tetragonal intermetallic Y2RuIr (P4/mmm); DFT (r2SCAN); λ_dip (reflectance) 400 nm; reflectance at the dip 35 %
tetragonal Y3W2N6 (yttrium tungsten nitride) (I4/mmm); DFT (r2SCAN); λ_dip (reflectance) 640 nm; reflectance at the dip 17 %
orthorhombic intermetallic Ba2Zn2Sn (Cmmm); DFT (r2SCAN); λ_dip (reflectance) 580 nm; reflectance at the dip 42 %
tetragonal intermetallic Hf3Rh4Al (P4/mmm); DFT (r2SCAN); λ_dip (reflectance) 520 nm; reflectance at the dip 34 %
cubic intermetallic ZrTiW4 (F-43m); DFT (r2SCAN); λ_dip (reflectance) 420 nm; reflectance at the dip 51 %
Ti4NbRh3 (P4/mmm); DFT (r2SCAN); λ_dip (reflectance) 480 nm; reflectance at the dip 47 %
hexagonal intermetallic Ca4Rh2CuZn (P-6m2); r2SCAN+rVV10; λ_dip (reflectance) 480 nm; reflectance at the dip 47 %
rhombohedral intermetallic Ba2Sr2Zn3 (R-3m); DFT (r2SCAN); λ_dip (reflectance) 610 nm; reflectance at the dip 51 %
rhombohedral intermetallic MgRh4Zn3 (R-3m); DFT (r2SCAN); λ_dip (reflectance) 570 nm; reflectance at the dip 45 %
rhombohedral MgIn4SnS8 (magnesium indium tin sulfide) (R3m); DFT (r2SCAN); λ_dip (reflectance) 390 nm; reflectance at the dip 25 %
rhombohedral intermetallic ZnAl4 (R-3m); DFT (r2SCAN); λ_dip (reflectance) 670 nm; reflectance at the dip 84 %
orthorhombic RuIBr2 (Amm2); r2SCAN+rVV10; λ_dip (reflectance) 520 nm; reflectance at the dip 27 %
tetragonal LaMg2PtGe (lanthanum magnesium platinum germanide) (I4mm); DFT (r2SCAN); λ_dip (reflectance) 510 nm; reflectance at the dip 50 %
Zr2AuSb3 (P-4m2); DFT (r2SCAN); λ_dip (reflectance) 570 nm; reflectance at the dip 42 %
Hf3RhIr2 (P4/mmm); DFT (r2SCAN); λ_dip (reflectance) 490 nm; reflectance at the dip 31 %
tetragonal intermetallic CaScHfPt2 (I-4m2); DFT (r2SCAN); λ_dip (reflectance) 410 nm; reflectance at the dip 29 %
cubic Y4AsS3 (Pm-3m); DFT (r2SCAN); λ_dip (reflectance) 480 nm; reflectance at the dip 9 %
rhombohedral intermetallic Co2NiPdAl4 (R-3m); DFT (r2SCAN); λ_dip (reflectance) 650 nm; reflectance at the dip 38 %
orthorhombic intermetallic Ba4AuZn3 (Pmm2); DFT (r2SCAN); λ_dip (reflectance) 400 nm; reflectance at the dip 33 %
tetragonal intermetallic Ag5Au3 (I-4m2); DFT (r2SCAN); λ_dip (reflectance) 420 nm; reflectance at the dip 32 %
HfCu4Al8 (I4/mmm); DFT (r2SCAN); λ_dip (reflectance) 450 nm; reflectance at the dip 60 %
PaHCl (R-3m); r2SCAN+rVV10; λ_dip (reflectance) 480 nm; reflectance at the dip 27 %
trigonal intermetallic ScMgAu2Al2 (P-3m1); DFT (r2SCAN); λ_dip (reflectance) 510 nm; reflectance at the dip 47 %
monoclinic Ba2Zn2SnAs4 (barium zinc tin arsenide) (C2/m); r2SCAN+rVV10; λ_dip (reflectance) 540 nm; reflectance at the dip 40 %